First-principles data

Crystal, Space group, Method, Result
SrPb2Br6, C2/m, r2SCAN+rVV10, mean atoms-in-molecules (AIM) charge on Sr 1.60 e; mean atoms-in-molecules (AIM) charge on Pb 1.22 e; mean atoms-in-molecules (AIM) charge on Br -0.67 e
Ti3MoIr, Cmcm, DFT (r2SCAN), mean atoms-in-molecules (AIM) charge on Ti 1.13 e; mean atoms-in-molecules (AIM) charge on Mo -0.92 e; mean atoms-in-molecules (AIM) charge on Ir -2.46 e
NaLiZn2Br6, C2/c, r2SCAN+rVV10, mean atoms-in-molecules (AIM) charge on Na 0.87 e; mean atoms-in-molecules (AIM) charge on Li 0.92 e; mean atoms-in-molecules (AIM) charge on Zn 1.04 e; mean atoms-in-molecules (AIM) charge on Br -0.65 e
Sc2Co3Ge4, Cmce, DFT (r2SCAN), mean atoms-in-molecules (AIM) charge on Sc 1.55 e; mean atoms-in-molecules (AIM) charge on Co -0.38 e; mean atoms-in-molecules (AIM) charge on Ge -0.49 e
Y5AgSi2, I4/mcm, DFT (r2SCAN), mean atoms-in-molecules (AIM) charge on Y 1.38 e; mean atoms-in-molecules (AIM) charge on Ag -2.64 e; mean atoms-in-molecules (AIM) charge on Si -2.12 e
Sr3CaCu4O8, Pmmm, r2SCAN+U, mean atoms-in-molecules (AIM) charge on Sr 1.58 e; mean atoms-in-molecules (AIM) charge on Ca 1.59 e; mean atoms-in-molecules (AIM) charge on Cu 1.01 e; mean atoms-in-molecules (AIM) charge on O -1.29 e
Dy5C2Br9, P21/c, r2SCAN+rVV10, mean atoms-in-molecules (AIM) charge on Dy 1.86 e; mean atoms-in-molecules (AIM) charge on C -1.48 e; mean atoms-in-molecules (AIM) charge on Br -0.70 e
NaTaS3, C2/c, DFT (r2SCAN), mean atoms-in-molecules (AIM) charge on Na 0.87 e; mean atoms-in-molecules (AIM) charge on Ta 2.24 e; mean atoms-in-molecules (AIM) charge on S -1.04 e